V2CrO6 (Pc) by r2SCAN+U → magnetic Curie temperature 94 K, MFA critical temperature Tc 180 K, Curie–Weiss temperature 125 K, spin-wave bandwidth 114 meV, spin stiffness D 55 meV Å², micromagnetic exchange stiffness 0.98 pJ/m